DFT results

CaHSI in Ima2, orthorhombic | r²SCAN+rVV10 | E_f: -1.35 eV/atom
Be2(BO3)F·H2O in P1, triclinic | r2SCAN | E_f: -2.42 eV/atom
Fe2O(OH)2Cl2 in C2/m, monoclinic | r²SCAN+rVV10 | E_f: -1.26 eV/atom
TiPd3 in P63/mmc | r2SCAN | E_f: -0.64 eV/atom
Na2Pd(SeO4)2 in P-1, triclinic | r2SCAN | E_f: -1.08 eV/atom
potassium tetratungstate in C2, monoclinic | r2SCAN | E_f: -2.35 eV/atom
Hg2SnSe4 in I-4, tetragonal | optB86b-vdW | E_f: -0.23 eV/atom
Nd2Ru2Al2B in I4/mmm, tetragonal | PBE | E_f: -0.53 eV/atom
CaU3O10 in P-1, triclinic | r2SCAN | E_f: -3.31 eV/atom
InNbO3 in I41md, tetragonal | r2SCAN | E_f: -2.29 eV/atom
Fr2PoI4Br2 in I4/mmm | r2SCAN | E_f: -1.09 eV/atom
Li2In2Ta3NbN8 in C222 | PBEsol | E_f: -0.72 eV/atom
PdPt3S4 in P42/m, tetragonal | r²SCAN+rVV10 | E_f: -0.50 eV/atom
Rb2MnICl3 in I4mm, tetragonal | r²SCAN+U | E_f: -1.86 eV/atom
antiperovskite Ca3SbN | HSE06 | E_f: -1.16 eV/atom
LiMgNi2H6 in Fm-3m, cubic | r2SCAN | E_f: -0.27 eV/atom
cadmium selenide in P63/mmc, hexagonal | PBE | E_f: -0.45 eV/atom; vs experiment: CdSe (hexagonal, P63mc): formation enthalpy -144.8 kJ/mol, or -0.7504 eV/atom (298 K)
Dy3Pt4Ga4 in Immm, orthorhombic | r2SCAN | E_f: -1.06 eV/atom
InAl2P2As in I-4m2, tetragonal | PET-OMAD-S (machine-learned potential) | E_f: -0.39 eV/atom
MnAg7O2 in R-3m | r2SCAN | E_f: -0.57 eV/atom
niobium monosulfide in Pnma, orthorhombic | PBE | E_f: -0.96 eV/atom
SrPb4Er4Se11 in C2/m, monoclinic | PBEsol | E_f: -1.33 eV/atom
Ra2Ba3Br10 in Immm | r²SCAN+rVV10 | E_f: -2.51 eV/atom
MAX-phase niobium gallium carbide | r2SCAN | E_f: -0.63 eV/atom